{"formula": "In3SnGeBiAs2", "sg": "R3m", "xc": "HSE06 with spin-orbit coupling", "band gap by HSE06 with spin-orbit coupling [eV]": 0.00}
{"formula": "wadsleyite (Mg2SiO4)", "sg": "Imma", "case": "(010) surface, ending in half a plane of Mg over O, from the bulk band edges", "xc": "HSE06 hybrid DFT", "surface electron affinity [eV]": 0.06}
{"formula": "sodium silicide (NaSi)", "sg": "C2/c", "case": "300 K", "xc": "r2SCAN meta-GGA", "lattice thermal conductivity [W/(m K)]": 0.72, "isotopically pure lattice thermal conductivity [W/(m K)]": 0.72, "lattice thermal conductivity in 100 nm grains [W/(m K)]": 0.68, "lattice thermal diffusivity [mm²/s]": 0.45, "isochoric heat capacity [MJ/(m³ K)]": 1.60, "heat capacity weighted anharmonic linewidth percent of frequency": 8.0}
{"formula": "LaNb2N4", "sg": "Cmcm", "xc": "r2SCAN meta-GGA", "wavelength (dip in reflectance) [nm]": 410, "reflectance (dip in reflectance) [%]": 34}